First-principles data

Formula	Symmetry	Method	Unscreened free-carrier plasma energy ħω_p [eV]	Minimum unscreened ħω_p over polarizations [eV]	Energy of the lowest-lying plasmon [eV]	Percentage of solar radiation absorbed by an opaque slab [%]	VLT (10 nm film) [%]	Hyperbolic spectral bandwidth Δ(ħω) [eV]
Ta5Al2Sn	Fmmm	r²SCAN	2.89	2.45	19.84	45	21	0.00
D019 Al₃Y	P6₃/mmc	r²SCAN	4.44	3.60	14.62	39	14	0.00